According to r2SCAN with HSE06 band edges, Ag vacancy in AgTaO3 (R-3c) (in equilibrium with the phases into which the crystal would decompose) (remark: further charges may be stable) has a formation energy with Fermi level in mid gap of -0.06 eV.
At the r2SCAN level, monoclinic SrZrSi2O7 (No. 5) shows an energy above hull of 30 meV/atom, a cohesive energy of 6.66 eV/atom and a density of 4.06 g/cm³.
At the r2SCAN level, Y4GaS3 (I4/mmm) shows a reflectance (450 nm) of 33 %, a reflectance (550 nm) of 39 %, a reflectance (633 nm) of 44 % and a reflectance (650 nm) of 45 %.
At the r2SCAN level, tetragonal Ni9Al2Sb (No. 123) (remark: metallic, and in good metals electrons carry most of the heat) shows a bulk over shear modulus of 1.95, a longitudinal sound speed of 6.26 km/s, a transverse sound speed of 3.46 km/s, a mean sound speed of 3.85 km/s, a Debye temperature of 508 K and a minimum lattice thermal conductivity of 1.4 W/(m K).
At the r2SCAN level, tetragonal KHBr2 (No. 140) shows a lowest optical phonon at the zone centre (negative if imaginary) of 39.21 cm⁻¹, a mean electronic relative permittivity of 2.783, a long-wavelength refractive index (mean over directions) of 1.668 and a birefringence (extraordinary less ordinary index) of -0.181.
In experiments on GaAs (zinc blende, F-43m), the electron mobility is 0.85 m²/(V s) (298 K). At the AMSET (r2SCAN's bands fitted to HSE06's, without spin-orbit coupling) level, wurtzite GaAs (temperature: 300, bands: hse06, carriers: electrons, doping: 18) shows a mobility of electrons at 300 K by AMSET of 5017 cm²/(V s), a mobility of electrons at 300 K by AMSET along the second-best axis of 4557 cm²/(V s), a share of polar phonons in the pure crystal's scattering of electrons at 300 K of 91 %, a rate at which polar phonons scatter electrons in the pure crystal at 300 K of 3.8 per ps, a mobility with 10¹⁸ electrons per cm³ at 300 K by AMSET of 1982 cm²/(V s) and a conductivity with 10¹⁸ electrons per cm³ at 300 K by AMSET of 318 S/cm.
According to r2SCAN+rVV10, BiI3 on Sb2Te3 has a binding energy of 11.1 meV/Å², a spacing of 3.71 Å and an interface dipole of -0.0120 eV.
At the optB88-vdW level, cubic Cs2PtI6 (No. 225) (+0.75% (111) biaxial strain) shows an energy relative to the unstrained cell of 0.581 meV/atom and a mean in-plane stress, positive in tension of 0.309 GPa.
At the r2SCAN level, β-SrCN2 (No. 166) shows a highest phonon frequency of 2188 cm-1, a highest longitudinal phonon frequency at gamma of 2188 cm-1, a mean phonon frequency of 516 cm-1, a Debye temperature of the mean phonon frequency of 989 K, a widest phonon gap of 718 cm-1 and a zero point energy of 95.9 meV/atom.
At the r2SCAN level, tetragonal SrAg2SnSi (No. 107) shows a states at the Fermi level per eV per atom of its element (Sr 4d) of 0.27, a states at the Fermi level per eV per atom of its element (Ag 4d) of 0.068, a states at the Fermi level per eV per atom of its element (Sn 5s) of 0.039, a states at the Fermi level per eV per atom of its element (Sn 5p) of 0.50 and a states at the Fermi level per eV per atom of its element (Si 3p) of 0.35.
At the r2SCAN level, jarandolite CaB3O4(OH)3 shows a bulk modulus of 70 GPa.
At the SevenNet-0 (machine-learned potential) level, rhombohedral In3Al2P2Sb3 (No. 160) (-3% (0001) biaxial strain) shows a lowest optical phonon at the zone centre (negative if imaginary) of 24.40 cm⁻¹.